Simulation summary

(01-12) ilmenite CoMnO3 surface, terminated by O over O and Co, from the bulk band edges by r2SCAN+U -> surface EA 4.6 eV
(110) cubic BFH4NO4P surface (space group P2_13), terminated by 2 H (out of 3 H) over a half-occupied layer of N2O2, H, H (out of 3 H) and H, from the bulk band edges by r2SCAN -> surface EA 0.9 eV
Mg2TiO2(BO3) (space group Pbam), (100) surface, ending in half a plane of Mg over 2 O, O, 2 O, B, Ti, Ti, B, 2 O, O, 2 O, 4 Mg and 2 O, from the bulk band edges by r2SCAN+U -> surface EA 1.8 eV